{"compound": "Ga2Al6N4Sb3As", "space_group": "Cm, #8", "method": "r²SCAN", "volume of the conventional unit cell [Å³]": 585.8, "number of formula units Z": 2}
{"compound": "CdCS3", "space_group": "R-3c, #167", "method": "PBEsol", "unit-cell volume (hexagonal axes) [Å³]": 587.6, "number of formula units Z": 6, "volume per atom [Å³]": 19.59}
{"compound": "BaPdIrSi2 (barium palladium iridium silicide)", "space_group": "I-4m2, #119", "method": "r²SCAN", "volume of the conventional unit cell (Z = 2) [Å³]": 212.3}
{"compound": "NdCoSi4 (neodymium cobalt silicide)", "space_group": "Cmmm, #65", "method": "PBE", "volume of the unit cell (Z = 4) [Å³]": 426.5}
{"compound": "TaAu intermetallic", "space_group": "P4/mmm, #123", "method": "PBEsol", "cell volume [Å³]": 33.95, "number of atoms in the cell": 2}
{"compound": "Au4InBi intermetallic", "space_group": "P-6m2, #187", "method": "PBEsol", "volume of the unit cell (6 atoms) [Å³]": 120.6}
{"compound": "Al4ZnGa intermetallic", "space_group": "P4/mmm, #123", "method": "SevenNet-0 (machine-learned potential)", "unit-cell volume [Å³]": 99.57, "number of formula units Z": 1, "volume per atom [Å³]": 16.59}
{"compound": "SrAlInSnO6", "space_group": "R3", "method": "PBEsol", "cell volume V (hexagonal axes, Z = 3) [Å³]": 430.9}
{"compound": "Ga3AlNSb3", "space_group": "Pmm2, #25", "method": "r2SCAN+SOC", "cell volume (8 atoms) [Å³]": 189.6}
{"compound": "rutile NbO2", "space_group": "P42/mnm", "method": "SevenNet-l3i5 (machine-learned potential)", "unit cell volume (Z = 2) [Å³]": 73.41, "volume per atom [Å³]": 12.24}
{"compound": "thallium gallium diselenide", "space_group": "I4/mcm, #140", "method": "PBEsol", "cell volume V (Z = 4) [Å³]": 404.2}
{"compound": "ordered In0.2Al0.8N", "space_group": "Imm2, #44", "method": "PET-MAD-S 1.6 (machine-learned potential)", "unit-cell volume (20 atoms) [Å³]": 226.7, "volume per atom [Å³]": 11.34}